Simulation summary

Calculations on Pb2GeGa5 (space group P3m1) with r²SCAN yield a cell volume (8 atoms) of 200.4 Å³.
With GGA-PBEsol, we obtain for ScRh4Ga3 (space group R-3m) a cell volume (hexagonal axes) of 335.2 Å³ and a number of atoms in the cell of 24.